Simulation summary

compound	symmetry	functional	result
SnGeO4	Pmn21	SevenNet-0 (machine-learned potential)	volume of the conventional unit cell 133.7 Å³; number of formula units Z 2
Ca11(CN2)2N6	P42/mnm	r²SCAN	volume of the conventional unit cell 750.3 Å³; number of atoms in the cell 46; volume per atom 16.31 Å³
CsRbSnF6	P3m1	PET-MAD-S 1.6+D3(BJ) (machine-learned potential)	volume of the conventional unit cell 159.3 Å³; number of atoms in the cell 9
MgHf3C4	Pm-3m	PBEsol	volume of the conventional unit cell 97.49 Å³; number of formula units Z 1